Computed values

At the PBE level, V4Co2Ni2Si3Ge (space group Fmm2) (remark: another spin order may be lower) shows a total spin moment per formula unit of 1.63 μB.